First-principles data

At the PBEsol+D3 level, CdHg2ZnTe4 [Pmm2] shows a unit cell volume of 257.5 Å³ and a number of atoms in the cell of 8.
According to HSEsol, GaAlSb2 [R3m] has a unit cell volume (hexagonal axes, 12 atoms) of 341.0 Å³ and a volume per atom of 28.42 Å³.
According to r2SCAN meta-GGA, Co₅Si₂ [P3̄m1] has a unit cell volume (14 atoms) of 154.8 Å³ and a volume per atom of 11.06 Å³.
According to DFT (PBEsol), PrCoGe [P4/nmm] has a volume of the conventional unit cell of 109.7 Å³ and a number of atoms in the cell of 6.
At the DFT-LDA level, Li₂CdZnAs₂ [R3m] shows a volume of the conventional unit cell (hexagonal axes) of 326.1 Å³ and a number of atoms in the cell of 18.
According to DFT (PBE), TaNBr [Cmmm] has a unit cell volume (Z = 4) of 209.8 Å³.
According to PET-MAD-S 1.6 (machine-learned potential), PdAuSn₈ [C222] has a unit cell volume of 497.7 Å³ and a number of formula units Z of 2.
At the revPBE level, In2NAs [P3m1] shows a cell volume (Z = 1) of 90.70 Å³ and a volume per atom of 22.68 Å³.